DFT results

formula	symmetry	theory	remark	result
HfSnSi2O7	C2	r2SCAN	has imaginary modes	most negative vibrational frequency of the lattice -68 cm^-1; max. phonon frequency 1078 cm^-1; highest zone-centre LO frequency 1078 cm^-1
Mn2ZrF8	I-4	r²SCAN+U	has imaginary modes	most negative vibrational frequency of the lattice -35 cm^-1; max. phonon frequency 616 cm^-1; highest zone-centre LO frequency 616 cm^-1
HfSbS4	C2/m	r²SCAN+rVV10	has imaginary modes	most negative vibrational frequency of the lattice -86 cm^-1; max. phonon frequency 333 cm^-1
RbAlO2	Fd-3m	r2SCAN	has imaginary modes	most negative vibrational frequency of the lattice -132 cm^-1; max. phonon frequency 995 cm^-1; highest zone-centre LO frequency 995 cm^-1